Calculated properties

Task: estimate the DFT-r2SCAN result for L21 LaCu2In (remark: without LO-TO splitting).
Answer: maximum zone-center phonon frequency (no LO-TO splitting) 152 cm-1

Task: estimate the DFT-r2SCAN result for Y3Pd3Zn8 [Immm].
Answer: stiffness coefficient c44 28.1 GPa, stiffness coefficient c55 55.0 GPa and stiffness coefficient c66 52.8 GPa

Task: estimate the r2SCAN+rVV10 result for CaAgCl3 [C2/m].
Answer: conduction-band effective mass 0.61 m₀

Task: estimate the GW (G0W0@r2SCAN) result for YSc5N6 [C2/m].
Answer: theoretical energy band gap 1.1 eV

Q: What does r2SCAN+U give for weberite-type Ag2CoGaF7?
A: The magnetic moment is 0.0 Bohr magnetons per atom.

Q: What does r2SCAN+rVV10 give for CsMgBr3 [P6_3/mmc]?
A: The principal EFG component V_zz at the Cs site is 3.21 ×10²¹ V/m², the EFG asymmetry parameter η at the Cs site is 0.00, the magnitude of the Cs quadrupole coupling constant is 0.267 MHz, the frequency of the uppermost Cs NQR line is 0.057 MHz, the principal EFG component V_zz at the Mg site is -0.161 ×10²¹ V/m² and the EFG asymmetry parameter η at the Mg site is 0.00.

Task: estimate the DFT-r2SCAN result for Sc8Fe2Ga [C2/m].
Answer: principal EFG component V_zz at the Fe site 2.59 ×10²¹ V/m², EFG asymmetry parameter η at the Fe site 0.37, principal EFG component V_zz at the Ga site 4.91 ×10²¹ V/m², EFG asymmetry parameter η at the Ga site 0.32, magnitude of the Ga quadrupole coupling constant 20.3 MHz and frequency of the uppermost Ga NQR line 10.3 MHz

Task: estimate the DFT-HSE06 result for Na2V(CO3)(PO4) [P2_1].
Answer: theoretical minimum direct energy gap 3.43 eV

Task: estimate the DFT-HSE06 result for AgAuSe [Cmcm].
Answer: theoretical energy band gap 1.1 eV

Q: What does r2SCAN+rVV10 give for MgGa2Te4 [I-4]?
A: The lattice vibrational free energy at 50 K is 24 meV per atom, the lattice vibrational free energy at 100 K is 18 meV per atom, the lattice vibrational free energy at 200 K is -8 meV per atom, the lattice vibrational free energy at 298 K is -45 meV per atom, the lattice vibrational free energy at 600 K is -201 meV per atom and the lattice vibrational free energy at 1000 K is -468 meV per atom.

Task: estimate the DFT-r2SCAN result for SrCaHf2O6 [Pmc2_1].
Answer: magnitude of the Ca quadrupole coupling constant 2.21 MHz, frequency of the uppermost Ca NQR line 0.474 MHz, principal EFG component V_zz at the Hf site 3.67 ×10²¹ V/m², EFG asymmetry parameter η at the Hf site 0.48, magnitude of the Hf quadrupole coupling constant 299 MHz and frequency of the uppermost Hf NQR line 62.6 MHz

Q: What does r2SCAN+rVV10 give for a-Hf0.62Al0.38O1.81 (remark: a learned potential made the glass)?
A: The average Al Born effective charge Z* is 2.96 e, the average Hf Born effective charge Z* is 4.86 e and the average O Born effective charge Z* is -2.29 e.